Simulation summary

Q: What does PBE give for CrPtSb (space group F-43m)?
A: The largest atomic moment is 3.18 μB, the magnetisation is 0.62 T, the size of the spin polarisation at Fermi level is 71 % and the lead of parallel spins over the best other order is 62 meV per magnetic atom.

Q: What does PBE give for EuAl2C2 (space group P-3m1)?
A: The largest atomic moment is 6.58 μB, the magnetisation is 1.18 T, the size of the spin polarisation at Fermi level is 83 % and the lead of parallel spins over the best other order is 9 meV per magnetic atom.